{"formula": "Al₁₇Fe₄Si₆Yb₅", "sg": "P4/mmm", "xc": "DFT (r2SCAN)", "minimum Fe–Si interatomic distance [Å]": 2.34, "minimum Fe–Al interatomic distance [Å]": 2.53, "Al–Al nearest-neighbor distance [Å]": 2.54, "minimum Yb–Si interatomic distance [Å]": 2.86, "minimum Yb–Al interatomic distance [Å]": 2.89}
{"formula": "IrVTe4", "sg": "Cm", "xc": "r2SCAN+rVV10", "slope of ln(magnetic moment) vs. ln(volume)": 0.76, "bulk modulus B [GPa]": 37.2}
{"formula": "KTaO₃/KTa₀.₂₅Nb₀.₇₅O₃ interface, strained to KTa₀.₂₅Nb₀.₇₅O₃ (001)", "xc": "a dielectric-dependent hybrid + spin-orbit coupling", "valence band offset of KTaO₃ with respect to KTa₀.₂₅Nb₀.₇₅O₃ [eV]": -0.157, "calculated band gap of KTaO₃ [eV]": 3.768, "calculated band gap of KTa₀.₂₅Nb₀.₇₅O₃ [eV]": 3.019}
{"formula": "C₂₄H₂₁F₂NO₃", "sg": "P1", "xc": "r2SCAN+rVV10", "incompressibility [GPa]": 14}